First-principles data

Q: What does HSE06+SOC give for n-type carriers in talc-1A (Mg₃Si₄O₁₂H₂)?
A: The Seebeck coefficient at 600 K (doping 1e+18 per cm³) is -490 μV/K, the Seebeck coefficient at 600 K (doping 1e+19 per cm³) is -295 μV/K and the Seebeck coefficient at 600 K (doping 1e+20 per cm³) is -122 μV/K.

Task: estimate the HSE06 result for the S self-interstitial in InBiS₃ (space group Pnma) (remark: further charges may be stable).
Answer: transition level above valence band (+4/+2) 0.59 eV, transition level below conduction band (+4/+2) 1.59 eV, transition level above valence band (+2/0) 1.09 eV and transition level below conduction band (+2/0) 1.08 eV

Task: estimate the r2SCAN with HSE06 band edges result for F vacancy in Pr5Si2O8(SeO3)3F (space group P-1) (in the growth that favours it most) (remark: further charges may be stable).
Answer: formation energy with Fermi level at valence band top (charge +1) -2.00 eV

Q: What does r2SCAN with HSE06 band edges give for MoSi2 on Ge(110)?
A: The electron barrier is 0.55 eV and the hole barrier is 0.10 eV.

Q: What does r2SCAN give for Sn₆NiMgSr₂ (space group P-3m1)?
A: The energy of formation is -0.32 eV/atom.

Q: What does r2SCAN give for AgTaO₅Se (space group Pbcm)?
A: The electrons per atom (filled shells, O 2p) is 4.9 and the band centre from the valence band top (filled shells, O 2p) is -3.35 eV.

Q: What does r2SCAN give for MoWVTa (space group F-43m)?
A: The states at the Fermi level per eV per atom of its element (Ta 5d) is 0.67, the states at the Fermi level per eV per atom of its element (V 3d) is 1.34, the states at the Fermi level per eV per atom of its element (W 5d) is 0.42 and the states at the Fermi level per eV per atom of its element (Mo 4d) is 0.47.

Q: What does r2SCAN with HSE06 band edges give for a H vacancy in CoSrKH₆ (space group F-43m)?
A: The zero phonon line (electron capture at charge +1) is 2.25 eV, the relaxation energy (electron capture at charge +1) is 0.84 eV, the mean phonon energy (electron capture at charge +1) is 139 meV, the classical barrier to nonradiative capture (electron capture at charge +1) is 0.60 eV and the emission peak if radiative (electron capture at charge +1) is 1.41 eV.

Task: estimate the r2SCAN+rVV10 result for UOICl (space group R3m).
Answer: energy of formation -2.39 eV/atom

Q: What does r2SCAN+U give for NiCuSrF₆ (space group C2)?
A: The net moment is 0.00 μB/atom.

Task: estimate the HSE06 result for interstitial N diffusion in zinc blende boron monoarsenide (charge state +1) (remark: this method missed its lab check).
Answer: migration barrier (in all three dimensions) 1.73 eV

Task: estimate the HSE06 result for CdZn₇Hf₄Y₄ (space group I4/mmm) (middle pair).
Answer: density of states within about 0.4 eV of the Fermi level 0.471 states/eV per atom

Q: What does r2SCAN give for Cu₃RhSr₄ (space group Pmm2)?
A: The plasma frequency is 3.12 eV, the rms Fermi velocity is 4.14 ×10⁵ m/s, the resistivity times mean free path is 23.3 ×10⁻¹⁶ Ω m², the lowest plasma frequency is 2.20 eV, the highest plasma frequency is 3.94 eV and the resistivity times mean free path along best axis is 15.2 ×10⁻¹⁶ Ω m².

Task: estimate the r2SCAN+rVV10 result for Ti(0001) on YB2(10−11) (aluminium diboride structure).
Answer: spacing 1.89 Å

Q: What does r2SCAN give for AuLuPbS₃ (space group Cmcm)?
A: The hole mass (along b) is 0.35 m_e, the hole mass (along a) is 0.39 m_e and the hole mass (along c) is 2.4 m_e.

Task: estimate the r2SCAN result for Sn₂PtSc₆ (space group P-62m).
Answer: interband ε2 (0.5 eV) 43, interband ε2 (0.75 eV) 26, interband ε2 (1 eV) 29, interband ε2 (1.25 eV) 24, interband ε2 (1.5 eV) 18 and interband ε2 (2 eV) 11

Q: What does r2SCAN give for CuHo₂BaO₅ (space group Pnma)?
A: The vibrational free energy (50 K) is 52 meV/atom, the vibrational free energy (100 K) is 50 meV/atom, the vibrational free energy (200 K) is 38 meV/atom, the vibrational free energy (298 K) is 17 meV/atom, the vibrational free energy (600 K) is -86 meV/atom and the vibrational free energy (1000 K) is -279 meV/atom.

Q: What does r2SCAN give for BaCu2Te2 (space group Pnma)?
A: The density is 6.68 g/cm³, the energy above competing phases is 28 meV/atom and the cohesive energy is 3.74 eV/atom.

Task: estimate the r2SCAN+rVV10 result for CsHgCl2 (space group I4/mmm).
Answer: mean Bader charge (Cs) 0.86 e, mean Bader charge (Hg) 0.50 e and mean Bader charge (Cl) -0.68 e

Task: estimate the r2SCAN result for ZnPtVTi (space group F-43m).
Answer: states at the Fermi level 0.023 per eV per atom

Q: What does r2SCAN give for Ba3U2P2O5 (space group I4/mmm)?
A: The energy above hull is 38 meV/atom, the cohesive energy is 5.90 eV/atom, the density is 6.73 g/cm³ and the formation energy with spin-orbit coupling is -2.756 eV/atom.

Task: estimate the r2SCAN+rVV10 result for glassy Si–Li–Y–O (22.5 at.% Si, 13.5 at.% Li, 4.9 at.% Y and 59.1 at.% O) (remark: a learned potential made the glass).
Answer: harmonic heat capacity (100 K) 0.279 J/(g K), harmonic heat capacity (150 K) 0.441 J/(g K), harmonic heat capacity (200 K) 0.573 J/(g K), harmonic heat capacity (250 K) 0.679 J/(g K), harmonic heat capacity (300 K) 0.765 J/(g K) and harmonic heat capacity (400 K) 0.889 J/(g K)

Task: estimate the r2SCAN+rVV10 result for monoclinic MoTe₂(001)/cubic Na₂Te(110) (remark: this method failed a lab check: work of separation).
Answer: work of separation 0.251 J/m²

Task: estimate the r2SCAN result for the (001) surface of Zr₅Si₂Te (space group I4/mcm) (terminated by Te over 2 Zr).
Answer: work function 3.87 eV